Calculated properties

Q: What does r2SCAN with HSE06 band edges give for P replacing Si in wurtzite-stannite Cu2CdSiSe4 (in the growth that favours it most)?
A: The formation energy (EF = Eg/2) is 1.67 eV.

Task: estimate the r2SCAN+rVV10 result for BaOsCl6 (#166).
Answer: ⟨μ_spin(Os)⟩ including induced moments 2 μB

Task: estimate the r2SCAN+U shifted to the HSE06 gap result for Sr2MnTaO6 (#139).
Answer: optical absorption edge at 10 μm⁻¹ (direct transitions only) 5.07 eV and coefficient of direct absorption for 589 nm light 0.00 per μm

Task: estimate the r2SCAN+rVV10 with HSE06 band edges result for a KF(100)/BaZnF4(110) stack.
Answer: ΔEv (KF relative to BaZnF4) -0.682 eV and ΔEc (KF relative to BaZnF4) 0.552 eV

Task: estimate the r2SCAN meta-GGA result for marcasite-type OsAs2 (at 300 K).
Answer: κL along a 28 W/(m·K), lattice thermal conductivity along the b axis 30 W/(m·K) and phonon thermal conductivity parallel to c 31 W/(m·K)

Q: What does r2SCAN meta-GGA give for Ca6AgZn (#139)?
A: The elastic constant C11 is 38.5 GPa, the elastic constant C12 is 17.5 GPa, the elastic constant C13 is 16.4 GPa, the elastic constant C33 is 38.0 GPa, the elastic constant C44 is 15.6 GPa and the elastic constant C66 is 17.8 GPa.

Task: estimate the r2SCAN with spin–orbit coupling result for p-type conduction in AgCu2VSe4 (#111) (remark: The undoped crystal's own electrons and holes change the coefficient by 10 μV/K or more up to 10¹⁹ per cm³ at 900 K, and the second set's often at heavier doping and lower temperature too. Those values hang on the gap, and on giving electrons and holes the same relaxation time. r2SCAN usually makes a gap too narrow. HSE06 gives these bands a gap of 1.59 eV).
Answer: max. power factor/τ (T = 300 K) 11 ×10¹⁰ W/(m K² s), max. power factor/τ (T = 600 K) 32 ×10¹⁰ W/(m K² s) and max. power factor/τ (T = 900 K) 50 ×10¹⁰ W/(m K² s)

Q: What does MS-B86bl give for InGaSSe (P3m1) (-0.75% biaxial strain in the (0001) plane)?
A: The calculated smallest direct gap is 1.026 eV.

Q: What does r2SCAN with HSE06 band edges give for a vacancy on the O sublattice in SrGa2Ge2O8 (#14) (site 4e at 0.02 0.08 0.31) (remark: further charges may be stable)?
A: The (0/2+) defect level above the top of the valence band is 2.31 eV and the (0/2+) defect level below the bottom of the conduction band is 2.84 eV.

Q: What does r2SCAN meta-GGA give for Ni2CuGa (#164)?
A: The V/N is 11.4 Å^3/atom.

Q: What does HSE06 hybrid DFT give for the Po self-interstitial in LaHPo (#187) (remark: further charges may be stable)?
A: The (−/0) defect level above the top of the valence band is 1.71 eV and the (−/0) defect level below the bottom of the conduction band is 0.52 eV.

Task: estimate the r2SCAN meta-GGA result for Na2PdS2 (#71).
Answer: enthalpy of formation -0.98 eV per atom

Task: estimate the revPBE+D3 result for GdAgGe (#189).
Answer: enthalpy of formation -0.72 eV per atom

Q: What does r2SCAN with spin–orbit coupling give for p-type conduction in Y6NiBr10 (#2) (remark: The undoped crystal's own electrons and holes change the coefficient by 10 μV/K or more up to 10¹⁹ per cm³ at 600 K and up to 10²⁰ at 900 K, and the second set's often at heavier doping and lower temperature too. Those values, of which some even have their sign reversed, hang on the gap, and on giving electrons and holes the same relaxation time. r2SCAN usually makes a gap too narrow. HSE06 gives these bands a gap of 0.86 eV)?
A: The thermopower S with 1e+18 carriers/cm³ at 600 K is 22 μV K⁻¹, the thermopower S with 1e+19 carriers/cm³ at 600 K is 461 μV K⁻¹, the thermopower S with 1e+20 carriers/cm³ at 600 K is 290 μV K⁻¹ and the thermopower S with 1e+21 carriers/cm³ at 600 K is 104 μV K⁻¹.

Task: estimate the r2SCAN meta-GGA result for Nb2OsB2 (#128).
Answer: reflectivity for light of wavelength 450 nm 50 %, reflectivity for light of wavelength 550 nm 54 %, reflectivity for light of wavelength 633 nm 56 % and reflectivity for light of wavelength 650 nm 56 %

Q: What does r2SCAN+rVV10 give for CoTaTe2 (#156) (at 300 K)?
A: The lattice thermal conductivity κL of an individual 100 nm crystallite along the a axis is 11 W/(m·K), the lattice thermal conductivity κL of an individual 100 nm crystallite along the b axis is 11 W/(m·K) and the lattice thermal conductivity κL of an individual 100 nm crystallite along the c axis is 0.73 W/(m·K).